Simulation summary

r2SCAN run on BaMg2InGe (barium magnesium indium germanide) in I4mm, tetragonal finished: C11 = 78.6 GPa, C12 = 24.6 GPa, C13 = 25.6 GPa, C33 = 74.7 GPa, C44 = 42.4 GPa, C66 = 31.8 GPa
r2SCAN run on Y2Ni2Zn in Immm finished: C44 = 20.7 GPa, C55 = 33.4 GPa, C66 = 52.7 GPa
r2SCAN+rVV10 run on PaS3 (protactinium sulfide) in P21/m, monoclinic finished: C44 = 27.6 GPa, C55 = 31.1 GPa, C66 = 21.8 GPa, C15 = 14.7 GPa, C25 = 12.0 GPa, C35 = 32.5 GPa
r2SCAN run on Sc2VC2 in C2/c finished: C11 = 327 GPa, C12 = 70.1 GPa, C13 = 80.7 GPa, C22 = 210 GPa, C23 = 66.5 GPa, C33 = 325 GPa
r2SCAN run on BaCa2RuO5 (barium calcium ruthenium oxide) in Immm, orthorhombic finished: C44 = 60.0 GPa, C55 = 72.2 GPa, C66 = 39.2 GPa
r2SCAN run on MgAg2Au2 intermetallic in C2/m, monoclinic finished: C11 = 156 GPa, C12 = 100 GPa, C13 = 81.6 GPa, C22 = 137 GPa, C23 = 95.4 GPa, C33 = 146 GPa
r2SCAN run on MgPdAuIn intermetallic in F-43m, cubic finished: C11 = 129 GPa, C12 = 106 GPa, C44 = 58.4 GPa
r2SCAN run on Hf8CN4 in R-3m, rhombohedral finished: C11 = 383 GPa, C12 = 121 GPa, C13 = 119 GPa, C33 = 363 GPa, C44 = 77.1 GPa, C14 = 14.9 GPa
r2SCAN+rVV10 run on C12H13O9Rb in P-1, triclinic finished: C45 = -2.5 GPa, C46 = -3.0 GPa, C56 = 1.0 GPa
r2SCAN run on HfZr3Sb2 in P-4m2 finished: C11 = 143 GPa, C12 = 116 GPa, C13 = 83.1 GPa, C33 = 205 GPa, C44 = 18.3 GPa, C66 = 96.6 GPa
r2SCAN+rVV10 run on ZrGeTe3Se in Cmc21, orthorhombic finished: C11 = 95.6 GPa, C12 = 11.9 GPa, C13 = 15.5 GPa, C22 = 23.7 GPa, C23 = 21.2 GPa, C33 = 65.6 GPa
r2SCAN run on SrAuTeO6 in C2, monoclinic finished: C44 = 39.1 GPa, C55 = 40.6 GPa, C66 = 40.0 GPa, C15 = 11.0 GPa, C25 = -14.7 GPa, C35 = 0.7 GPa
r2SCAN+rVV10 run on Ba3InBi3 intermetallic in Cmce, orthorhombic finished: C11 = 54.7 GPa, C12 = 18.4 GPa, C13 = 14.2 GPa, C22 = 54.3 GPa, C23 = 18.1 GPa, C33 = 62.1 GPa
r2SCAN run on MgZn2-type ScRe2 finished: C11 = 360 GPa, C12 = 191 GPa, C13 = 167 GPa, C33 = 380 GPa, C44 = 62.2 GPa
r2SCAN run on Zr4Ru3Rh intermetallic in Pmmm, orthorhombic finished: C44 = 74.2 GPa, C55 = 61.4 GPa, C66 = 61.4 GPa
r2SCAN run on CoPtSi (cobalt platinum silicide) in F-43m, cubic finished: C11 = 315 GPa, C12 = 94.6 GPa, C44 = 66.7 GPa